Calculated properties

| Compound | Space group | Case | Theory | Remark | Result |
|---|---|---|---|---|---|
| Li4SeO5 | C2/c, monoclinic | fluorine incorporated on the oxygen sublattice (FO), site 8f at 0.18 0.33 0.66 | r2SCAN with HSE06 band edges | - | (+1/0) donor level above the valence band 2.98 eV; (+1/0) donor level below the conduction band 1.83 eV; (0/-1) acceptor level above the valence band 3.55 eV; (0/-1) acceptor level below the conduction band 1.26 eV |
| kappa-Al2O3 | - | interstitial hydrogen (H_i) | r2SCAN with HSE06 band edges | - | (+1/-1) transition level above the valence band 4.88 eV; (+1/-1) transition level below the conduction band 2.12 eV |
| Nb2Ir2GaSb | I-42d, tetragonal | tin incorporated on the antimony sublattice (SnSb) | HSE06 hybrid DFT | - | (0/-1) acceptor level above the valence band 0.00 eV; (0/-1) acceptor level below the conduction band 0.97 eV |
| YTa3O9 | P21/m, monoclinic | oxygen-site vacancy (VO), site 2e at 0.1 0.25 0.98 | HSE06 hybrid DFT | further charges may be stable; By its imaginary polar vibration the perfect crystal would distort at 0 K, and these numbers are for the undistorted form | (+2/+1) double donor level above the valence band 4.88 eV; (+2/+1) double donor level below the conduction band 0.01 eV |